Crystal & Symmetry & System & Theory & Result & experiment \\
\hline
AuSr & Cmcm, #63 & without spin polarization & PBE & calculated density 7.83 g/cm³; cohesive energy per atom 3.11 eV atom⁻¹; density of states at the Fermi energy 0.64 per eV per atom & - \\
Na4W5O16 & I4/mmm & - & r2SCAN & calculated density 7.01 g/cm³; energy relative to the most stable decomposition products 45 meV per atom; cohesive energy per atom 5.88 eV atom⁻¹; density of states at the Fermi energy 0.15 per eV per atom & - \\
HfO2 & I4/m, #87 & - & r2SCAN & calculated density 7.36 g/cm³; energy relative to the most stable decomposition products 145 meV per atom; cohesive energy per atom 7.67 eV atom⁻¹ & HfO2 (phase not stated): density = 10.2 g/cm³, cohesive energy = 7.815 eV per atom (heats of formation) \\
CsSn(CO3)F & P-6m2 & - & PBE & calculated density 4.30 g/cm³; energy relative to the most stable decomposition products 36 meV per atom; cohesive energy per atom 4.91 eV atom⁻¹ & - \\